crystal & space group & functional & unit cell volume (16 atoms) [Å³] \\
\hline
TaWN2 (tantalum tungsten nitride) & Cmc2_1, no. 36 & r²SCAN+SOC & 167.4 \\